Computed values

tetragonal MnRh₅Cu₂ [I4/mmm, #139]; HSE06 hybrid DFT; conventional cell volume 214.2 Å³; number of formula units Z 2
Lu2BiZrO4 [P4/mmm]; r2SCAN meta-GGA; volume of the unit cell (8 atoms) 125.9 Å³; volume per atom 15.74 Å³
B1 PbS; DFT (PBE); cell volume (8 atoms) 219.4 Å³
tetragonal ZrCr₂H₄ [I4₁/a, #88]; r2SCAN meta-GGA; cell volume 242.5 Å³; number of formula units Z 4
monoclinic AlPS₂Te₂ [C2, #5]; PBE+D3; unit-cell volume (Z = 2) 363.7 Å³
hexagonal CaPd₅ [P6/mmm, #191]; PET-OMAD-S (machine-learned potential); cell volume (Z = 1) 105.0 Å³
orthorhombic FeCdIn₈ [C222, #21]; DFT (PBEsol); unit cell volume (20 atoms) 482.2 Å³
tetragonal BaAl₂PbO₆ [P4/mmm, #123]; MACE-MPA-0 (machine-learned potential); conventional cell volume 118.4 Å³; number of formula units Z 1; volume per atom 11.84 Å³
hexagonal HoIrSn [P6̄2m, #189]; r2SCAN meta-GGA; unit-cell volume 186.7 Å³; number of formula units Z 3; volume per atom 20.74 Å³
β-ZrMo₂O₈; r2SCAN meta-GGA; conventional cell volume 575.1 Å³; number of atoms in the cell 44
monoclinic Co₂Pt₂CuRu₂ [Pm, #6]; r2SCAN meta-GGA; unit cell volume 186.1 Å³; number of formula units Z 2
monoclinic In₂B₅P₂Sb₅ [Cm, #8]; DFT (PBEsol); unit cell volume (Z = 2) 523.6 Å³
Nb6Pt7 [R-3m]; r2SCAN meta-GGA; unit cell volume (hexagonal axes, 39 atoms) 649.5 Å³; volume per atom 16.65 Å³
monoclinic Cs₂Ga₂As₂O [C2/m, #12]; WC; unit cell volume 363.0 Å³; number of atoms in the cell 14
chalcopyrite CdSnAs₂ [I4̄2d, #122]; optB88-vdW; conventional cell volume (16 atoms) 466.1 Å³
orthorhombic MnIrBi₃ [Cmmm, #65]; MACE-MPA-0 (machine-learned potential) (remark: doubtful: it relaxed to a cell whose proportions differ from the given one's by over 8%); conventional cell volume (20 atoms) 523.2 Å³; volume per atom 26.16 Å³
tetragonal Mn₅Si [P4/mmm, #123]; MACE-MPA-0 (machine-learned potential); cell volume 65.02 Å³; number of formula units Z 1; volume per atom 10.84 Å³
Cu2MnSiS3Se [Cm]; rev-vdW-DF2+U; conventional cell volume (Z = 2) 314.5 Å³
W14TaMo [I-42m]; r2SCAN meta-GGA; conventional cell volume (Z = 2) 521.5 Å³
trigonal Mn₂HfO₆ [P3̄1m, #162]; r2SCAN meta-GGA; unit cell volume (9 atoms) 91.98 Å³
trigonal Li₃Pd₂Tl₄ [P3̄m1, #164]; r2SCAN meta-GGA; conventional cell volume 171.2 Å³; number of formula units Z 1; volume per atom 19.02 Å³
tetragonal In₂AsSb [P4/nmm, #129]; PET-OMat-S (machine-learned potential); unit-cell volume 214.9 Å³; number of formula units Z 2; volume per atom 26.86 Å³
tetragonal ordered Hf₀.₅Ti₀.₅Se₂ [I4₁/amd, #141]; DFT (PBEsol); volume of the unit cell 602.4 Å³; number of atoms in the cell 24; volume per atom 25.10 Å³
monoclinic Na₂ZnGe₂S₆ [Cc, #9]; DFT (PBE) (remark: it relaxed far from the starting structure); volume of the conventional unit cell (Z = 4) 1080 Å³; volume per atom 24.54 Å³